Os in P63/mmc
functional: PET-MAD-S 1.6 (machine-learned potential)
unit-cell volume (2 atoms): 28.11 Å³

Xe in Im-3m
functional: r2SCAN+D3(BJ)
unit-cell volume (2 atoms): 125.8 Å³
volume per atom: 62.91 Å³

InPt2Sc in Cmcm
functional: SevenNet-0 (machine-learned potential)
unit-cell volume: 281.7 Å³
number of atoms in the cell: 16

K6NBr3 in Fm-3m
functional: PBEsol+D3
unit-cell volume (Z = 4): 1434 Å³
volume per atom: 35.84 Å³

NbHfC in Pmn21
functional: PBEsol
unit-cell volume: 89.37 Å³
number of atoms in the cell: 6

BaCeCuSe3 in Cmcm
functional: r2SCAN+rVV10
unit-cell volume: 649.7 Å³
number of atoms in the cell: 24

1T-SnSe2 in P-3m1
functional: LDA
unit-cell volume (Z = 1): 73.98 Å³

AlSrS2F in P4/mmm
functional: revPBE
unit-cell volume: 92.97 Å³
number of formula units Z: 1

WTi2Ge2 in P4/mbm
functional: optB88-vdW
unit-cell volume: 158.0 Å³
number of formula units Z: 2
volume per atom: 15.80 Å³

CuPtSc in P-62m
functional: r2SCAN
unit-cell volume: 149.6 Å³
number of atoms in the cell: 9

Pb2ZrTiO6 in I4/m
functional: r2SCAN
unit-cell volume (20 atoms): 262.8 Å³

Si4Ge3Sn in P3m1
functional: PBEsol
unit-cell volume (8 atoms): 181.8 Å³

MgGe2S2Se in Immm
functional: PET-OMat-S (machine-learned potential)
unit-cell volume: 245.2 Å³
number of atoms in the cell: 12
volume per atom: 20.44 Å³

Mn2Co5Pt in P4mm
functional: PBEsol
unit-cell volume (Z = 1): 93.71 Å³
volume per atom: 11.71 Å³

Zn3Cd3Se3TeS2 in Cm
functional: PET-OMat-S (machine-learned potential)
unit-cell volume: 632.0 Å³
number of formula units Z: 2
volume per atom: 26.33 Å³

WTiGe in P4/nmm
functional: PET-OMat-S (machine-learned potential)
unit-cell volume (6 atoms): 98.68 Å³
volume per atom: 16.45 Å³

La2GeSi2 in Cmcm
functional: r2SCAN
unit-cell volume (Z = 4): 476.0 Å³
volume per atom: 23.80 Å³

InGaN2 in R3m
functional: PET-OMat-S (machine-learned potential)
unit-cell volume (hexagonal axes): 166.9 Å³
number of formula units Z: 3

rutile HfO2 in P42/mnm
functional: WC
unit-cell volume (Z = 2): 75.25 Å³

LiBSiO4 in I-4
functional: SevenNet-l3i5 (machine-learned potential)
unit-cell volume: 136.5 Å³
number of formula units Z: 2
volume per atom: 9.753 Å³

Sn2CdMgO4 in Pm
functional: LDA
unit-cell volume (8 atoms): 127.7 Å³

B2PSb in C2/m
functional: PET-OMat-S (machine-learned potential)
unit-cell volume (8 atoms): 103.9 Å³

Bi2OSe2 in Ibam
functional: r2SCAN
unit-cell volume: 484.4 Å³
number of atoms in the cell: 20
volume per atom: 24.22 Å³

C22H18Cl2N2Pd in P-1
functional: rVV10
unit-cell volume (45 atoms): 455.4 Å³

PbC4O4 in C2/m
functional: r2SCAN
unit-cell volume (Z = 2): 267.7 Å³

CoCaLiH6 in F-43m
functional: vdW-DF-C09
unit-cell volume (Z = 4): 298.8 Å³
volume per atom: 8.301 Å³

SnAg2Te3 in Imm2
functional: PET-OMat-S (machine-learned potential)
unit-cell volume: 414.0 Å³
number of formula units Z: 2

Ru4VSc3 in P4/mmm
functional: PBEsol
unit-cell volume (Z = 1): 121.1 Å³

Au3PdY2Ge4 in P-4m2
functional: r2SCAN
unit-cell volume: 195.5 Å³
number of atoms in the cell: 10

Ni2Co3La in Cmmm
functional: PBEsol
unit-cell volume (Z = 2): 164.9 Å³

C13H17FO3S in P21
functional: r2SCAN+rVV10
unit-cell volume: 626.5 Å³
number of formula units Z: 2

Cd12Ta in Im-3
functional: MACE-MPA-0 (machine-learned potential)
unit-cell volume: 593.6 Å³
number of formula units Z: 2